Calculated properties

TlPdCl$_{6}$ (C2/m, No. 12) by r²SCAN+rVV10 => unit-cell volume 390.7 Å³, number of formula units Z 2
MoCS (Cmc2$_{1}$, No. 36) by PET-OMat-S (machine-learned potential) => unit-cell volume 142.1 Å³, number of atoms in the cell 12
ScNiCuZn (F$\bar{4}$3m, No. 216) by BEEF-vdW => volume of the conventional unit cell (Z = 4) 233.9 Å³
Cu2MgSiTe4 (I-42m, No. 121) by r²SCAN+rVV10 => conventional cell volume 438.2 Å³, number of formula units Z 2
pyrochlore Lu2Ti2O7 (Fd-3m) by hybrid DFT (HSE06) => conventional cell volume 997.9 Å³, number of atoms in the cell 88, volume per atom 11.34 Å³
In$_{2}$Ga$_{2}$P$_{3}$As (Pm, No. 6) by optB88-vdW => unit-cell volume 199.0 Å³, number of formula units Z 1
hcp technetium (P6$_{3}$/mmc, No. 194) by MACE-MPA-0 (machine-learned potential) => unit cell volume (2 atoms) 29.34 Å³
Fr$_{5}$RbH$_{6}$ (C2/m, No. 12) by r²SCAN+rVV10 => conventional cell volume 761.3 Å³, number of formula units Z 2